When YAg2Ga2 (I4/mmm) is calculated with r²SCAN, the volume is 20 Å³ per atom.
We ran r²SCAN on K4Al3Si3O12Cl (P-43n) and found that its energy above hull is 3 meV/atom, its cohesive energy is 5.72 eV/atom and its density is 2.28 g/cm³.
When In₆Sc₅La (Immm, No. 71) is calculated with r²SCAN, the states at the Fermi level is 0.57 per eV per atom.
We ran PET-MAD-S 1.6 (machine-learned potential) on In₂AuIr (Fm3̄m, No. 225) (remark: without LO-TO splitting) and found that its top optical phonon is 155 cm⁻¹.
We ran r²SCAN on ZnNi₈Ge₂ (C2/m, No. 12) and found that its interband ε2 (0.5 eV) is 91, its interband ε2 (0.75 eV) is 57, its interband ε2 (1 eV) is 39, its interband ε2 (1.25 eV) is 32, its interband ε2 (1.5 eV) is 25 and its interband ε2 (2 eV) is 15.
When C₁₈H₁₆O₅ (P1̄, No. 2) is calculated with r2SCAN+rVV10, the mean electron mass is 28.00 electron masses.
When Na₂HPO₃·5H₂O (Pmn2₁, No. 31) is calculated with r2SCAN+rVV10 and r2SCAN, the elastic constant (C44) is 17.9 GPa, the elastic constant (C55) is 7.9 GPa and the elastic constant (C66) is 9.1 GPa.
We ran GGA-PBEsol on Zn₄HgTe₅ (P3m1, No. 156) and found that its energy of formation is -0.3 eV per atom.